{"compound": "orthorhombic BaEr2CoO5", "space_group": "Pnma", "method": "r2SCAN+U", "remark": "4f levels left out", "calculated least direct gap [eV]": 2.93}
{"compound": "tetragonal RbLaTe4", "space_group": "P4/nbm", "method": "HSE", "calculated least direct gap [eV]": 1.81, "calculated band gap with spin-orbit coupling [eV]": 0.94, "calculated least direct gap with spin-orbit coupling [eV]": 1.72}
{"compound": "orthorhombic Sr4FeNbO8", "space_group": "Cmmm", "method": "HSE", "calculated least direct gap [eV]": 3.12}